First-principles data

red bronze KMo<sub>3</sub>O<sub>9</sub> in C2/m / r2SCAN+rVV10 / volume of the conventional unit cell 686.9 Å³ / number of formula units Z 4
Nb3Ru4Ti in I4/mmm / PET-OMat-S (machine-learned potential) / cell volume (16 atoms) 252.3 Å³